SiC (space group F-43m, cubic), H interstitial migration, 3C, charge state -1
functional: r2SCAN meta-GGA
remark: The final single points moved r2SCAN's barrier by -0.21 eV, so it depends on the k-points, or on which electronic state a run finds; At the lowest form or the saddle a carrier is only weakly bound, and spreads over much of the supercell
3D migration barrier: 1.56 eV

zirconium oxide (ZrO2), Ga interstitial migration, monoclinic, charge state +3
functional: HSE06 hybrid DFT
remark: this method missed its lab check
energy barrier for diffusion within the (1 0 0) plane: 2.28 eV

GeO2 (space group P3_121, trigonal), vacancy-assisted diffusion of substitutional C on O sites, α-quartz, charge state 0, unpaired electrons: 2
functional: HSE06 hybrid DFT
3D migration barrier: 2.76 eV
highest solute-jump saddle-point energy E_sp: 2.54 eV

aluminum arsenide (AlAs) (space group F-43m, cubic), B interstitial migration, zinc-blende, charge state -1
functional: r2SCAN meta-GGA
3D migration barrier: 0.43 eV

aluminum nitride (AlN), C interstitial migration, wurtzite, charge state +2
functional: RPA+ on r2SCAN's orbitals
remark: this method missed its lab check
energy barrier for diffusion within the (0 0 1) plane: 1.44 eV

tin oxide (SnO) (space group P4/nmm, tetragonal), F interstitial migration, tetragonal, charge state -1
functional: r2SCAN meta-GGA
migration energy barrier E_m parallel to the (0 0 1) plane: 0.17 eV
activation barrier for 3D migration (upper bound): 1.25 eV

indium oxide (In2O3), vacancy-assisted diffusion of substitutional Be on In sites, bixbyite, charge state -4
functional: CCSD(T) embedded in RPA+
remark: The guest and the vacancy have formal charges of one sign, so they may repel, and be kept together only by the definition; this method missed its lab check
3D migration barrier: 2.04 eV

zinc selenide (ZnSe), Pt interstitial migration, zinc-blende, charge state 0
functional: r2SCAN meta-GGA
remark: this method missed its lab check
3D migration barrier: 0.66 eV

Al2O3 (space group R-3c), Y migration by the vacancy mechanism, corundum, on Al's site, paired with a vacancy of Al, charge -3
functional: HSE06 hybrid DFT
3D migration barrier: 2.39 eV
highest solute-jump saddle-point energy E_sp: 2.39 eV

Si3N4, O interstitial migration, β-phase, charge state 0
functional: r2SCAN meta-GGA
remark: this method missed its lab check
ΔE_m ([0 0 1] direction): 1.11 eV

SrO, Sr migration by the vacancy mechanism, rock-salt, charge -2
functional: HSE06 hybrid DFT
remark: not checked against measurements
barrier height for a single migration step of 3.65 Å (shortest jump length): 1.74 eV

molybdenum sulfide (MoS2) (space group P6_3/mmc, hexagonal), Br interstitial migration, bulk 2H, charge state -1
functional: HSE06 hybrid DFT
remark: r2SCAN's barrier changed by -0.31 eV from the smaller supercell to the larger, so it may not be converged in the cell's size
migration energy barrier E_m parallel to the (0 0 1) plane: 1.16 eV